| formula | space group | theory | result |
|---|---|---|---|
| Ca7Si16O39 | P-3 | r2SCAN meta-GGA | net moment 0.00 μB per atom |
| Cu₄S₂SeTe | #82 | r2SCAN meta-GGA | elastic constant (C11) 87.9 GPa; elastic constant (C12) 76.3 GPa; elastic constant (C13) 75.0 GPa; elastic constant (C33) 93.6 GPa; elastic constant (C44) 20.1 GPa; elastic constant (C66) 22.7 GPa |